Simulation summary

TiIrGa (P63/mmc)
functional: MACE-MPA-0 (machine-learned potential)
unit cell volume: 89.85 Å³
number of atoms in the cell: 6

titanium silver antimonide (TiAg₂Sb) (P4/mmm)
functional: hybrid DFT (HSE06)
unit cell volume: 74.17 Å³
number of atoms in the cell: 4

cadmium zinc telluride (Cd₃Zn₂Te₅) (Imm2)
functional: DFT (r2SCAN)
unit cell volume: 648.3 Å³
number of formula units Z: 2

Rb₆H₄ClF (C2/m)
functional: PET-MAD-S 1.6 (machine-learned potential)
unit cell volume (24 atoms): 658.8 Å³